Compound; Space group; Case; Method; Lowest static optical phonon frequency at Γ (SCPH, r²SCAN-corrected potential, 300 K) [cm⁻¹]; Degree of anharmonicity at room temperature (SCPH, machine-learned potential corrected to r2SCAN); SCPH atomic volume at room temperature using an r2SCAN-corrected potential [Å³ per atom]
BaZn2N2; I4/mcm, No. 140; temperature: 300; self-consistent phonons (a learned potential corrected by r²SCAN, on DFT's structure as the potential relaxed it when warm); -14; 0.35; 17.79